When BaHo$_{2}$CuO$_{5}$ (Pnma, no. 62) is calculated with r2SCAN0, the unit-cell volume is 478.1 Å³ and the number of atoms in the cell is 36. We ran PBEsol on BaTl$_{2}$ (Imma, no. 74) and found that its unit cell volume is 395.2 Å³, its number of formula units Z is 4 and its volume per atom is 32.93 Å³. We ran HSE06 on Na$_{2}$CuAs (Cmcm, no. 63) and found that its cell volume (16 atoms) is 338.7 Å³. When IrRhZnAl (P$\bar{4}$3m, no. 215) is calculated with r²SCAN, the unit cell volume is 213.2 Å³, the number of atoms in the cell is 16 and the volume per atom is 13.33 Å³. We ran HSE06+D3 on SiNH$_{6}$F (R3m, no. 160) and found that its volume of the unit cell (hexagonal axes) is 275.6 Å³ and its number of atoms in the cell is 27. When SrMgSb$_{2}$ (Imm2, no. 44) is calculated with r²SCAN, the cell volume is 485.6 Å³ and the number of formula units Z is 4. We ran HSE12s on bcc In and found that its volume of the conventional unit cell is 54.00 Å³ and its number of atoms in the cell is 2. When MgPtCuGa (F$\bar{4}$3m, no. 216) is calculated with PBEsol+SOC, the unit cell volume (Z = 4) is 229.2 Å³. When C15 CaPd$_{2}$ (Fd$\bar{3}$m, no. 227) is calculated with r²SCAN, the unit cell volume (Z = 8) is 451.0 Å³. We ran r²SCAN on ZrMoC$_{2}$ (R$\bar{3}$m, no. 166) and found that its unit cell volume (hexagonal axes) is 138.1 Å³ and its number of atoms in the cell is 12. We ran PBEsol+D3(BJ) on zincblende MgSe and found that its unit cell volume (Z = 4) is 207.5 Å³. When MgZn2HgTe4 (I-4) is calculated with PBEsol, the unit cell volume is 492.8 Å³ and the number of formula units Z is 2. When KBa$_{2}$AsO$_{5}$ (Immm, no. 71) is calculated with r2SCAN+rVV10, the unit cell volume is 285.5 Å³ and the number of atoms in the cell is 18. When LiLaOTe (P4/nmm) is calculated with r²SCAN, the unit-cell volume is 173.4 Å³ and the number of formula units Z is 2. When CoV (Pm-3m) is calculated with r²SCAN, the unit cell volume is 24.10 Å³, the number of formula units Z is 1 and the volume per atom is 12.05 Å³. We ran PBE on HfO2 (P42/nmc) and found that its volume of the conventional unit cell (6 atoms) is 67.89 Å³ and its volume per atom is 11.31 Å³.